Computed values

Calculations on CrNbO4 (No. 119) with DFT-PBEsol yield a cell volume (12 atoms) of 141.9 Å³.
Calculations on ordered Hf0.5Ti0.5 (No. 65) with PBE+rVV10L yield a volume of the unit cell of 78.58 Å³, a number of atoms in the cell of 4 and a volume per atom of 19.64 Å³.
With DFT-r2SCAN, we obtain for ZrMnSi2 (No. 55) a unit cell volume of 714.2 Å³, a number of atoms in the cell of 48 and a volume per atom of 14.88 Å³.
Calculations on Sc6Cu4AlIn (No. 139) with DFT-PBEsol yield a volume of the unit cell of 427.6 Å³ and a number of formula units Z of 2.
Calculations on C3H7O3Br (No. 1) with r2SCAN+rVV10 yield a unit-cell volume (14 atoms) of 149.8 Å³.
With PET-MAD-S 1.6 (machine-learned potential), we obtain for Pd2Bi (No. 189) a unit-cell volume of 169.3 Å³ and a number of formula units Z of 3.
With SCAN, we obtain for Li2NdIn (No. 225) (remark: not the ground state) a unit cell volume (Z = 4) of 339.5 Å³.
With DFT-r2SCAN, we obtain for Cu3SbTe4 (No. 31) a conventional cell volume of 445.3 Å³ and a number of atoms in the cell of 16.
With DFT-r2SCAN, we obtain for V2PdAuS4 (No. 162) a unit-cell volume of 392.3 Å³ and a number of formula units Z of 3.
Calculations on Li3YScSi3 (P4/nmm) with DFT-PBE yield a unit cell volume of 285.0 Å³, a number of atoms in the cell of 16 and a volume per atom of 17.81 Å³.
Calculations on 3C-GaP with GFN1-xTB (tight binding) yield a cell volume V of 180.2 Å³ and a number of atoms in the cell of 8.
Calculations on TiCrN2 (No. 25) with DFT-PBEsol yield a volume of the conventional unit cell of 34.26 Å³, a number of formula units Z of 1 and a volume per atom of 8.564 Å³.
Calculations on Ba2Ta2O7 (No. 227) with DFT-r2SCAN yield a unit-cell volume of 1293 Å³ and a number of formula units Z of 8.
Calculations on C14H10F6N2 (P-1) with r2SCAN+rVV10 yield a unit cell volume (Z = 2) of 649.0 Å³.
Calculations on Cu8Ag (No. 139) with DFT-PBEsol yield a cell volume V of 214.9 Å³ and a number of atoms in the cell of 18.
With r2SCAN+rVV10, we obtain for CoGeNS2 (No. 1) a unit cell volume (10 atoms) of 199.9 Å³.
With DFT-PBEsol, we obtain for Nb2Ag (No. 129) a unit-cell volume (Z = 2) of 103.9 Å³ and a volume per atom of 17.31 Å³.
Calculations on MgGeAs2 (I-42d) with DFT-r2SCAN yield a unit cell volume of 394.6 Å³ and a number of atoms in the cell of 16.
Calculations on Rb2H4AsPO8 (No. 5) with DFT-PBEsol yield a unit-cell volume of 435.7 Å³ and a number of formula units Z of 2.
Calculations on Na4Si23 (Pm-3n) with DFT-r2SCAN yield a unit cell volume of 1061 Å³ and a number of atoms in the cell of 54.
Calculations on α-GaHO2 with DFT-PBE yield a conventional cell volume of 136.8 Å³, a number of atoms in the cell of 16 and a volume per atom of 8.553 Å³.
Calculations on ZrNb2CN2 (No. 156) with DFT (LDA) yield a cell volume V of 66.73 Å³ and a number of formula units Z of 1.
With CHGNet 0.3.0 (machine-learned potential), we obtain for YFeO3 (R-3c) a conventional cell volume (hexagonal axes) of 350.2 Å³ and a number of atoms in the cell of 30.
With PET-OMat-S (machine-learned potential), we obtain for Ti4PAsBi2 (No. 10) a unit cell volume of 158.7 Å³, a number of formula units Z of 1 and a volume per atom of 19.83 Å³.
With PET-OMat-S+D3(BJ) (machine-learned potential), we obtain for B7NP6 (No. 146) a volume of the conventional unit cell (hexagonal axes, Z = 3) of 441.9 Å³ and a volume per atom of 10.52 Å³.
With DFT-PBEsol, we obtain for Zr8N5 (No. 115) a volume of the conventional unit cell (Z = 1) of 189.8 Å³ and a volume per atom of 14.60 Å³.
With PET-MAD-S 1.6 (machine-learned potential), we obtain for HfZr2Se6 (Immm) a volume of the conventional unit cell of 418.5 Å³, a number of formula units Z of 2 and a volume per atom of 23.25 Å³.
Calculations on Cs2AlGaH4 (No. 6) with DFT-HSE06 yield a cell volume V of 187.5 Å³ and a number of formula units Z of 1.
With r2SCAN+rVV10, we obtain for NbAl31Bi16Sb16 (No. 5) a unit cell volume of 3916 Å³, a number of formula units Z of 2 and a volume per atom of 30.59 Å³.
With CHGNet 0.3.0+D3(BJ) (machine-learned potential), we obtain for C16H24B2P2 (No. 2) a volume of the unit cell of 396.9 Å³ and a number of formula units Z of 1.
With DFT-r2SCAN, we obtain for KSCN (No. 6) a conventional cell volume of 90.04 Å³ and a number of formula units Z of 1.
Calculations on zinc-blende InSb (F-43m) with DFT-PBEsol yield a volume of the unit cell (8 atoms) of 277.4 Å³.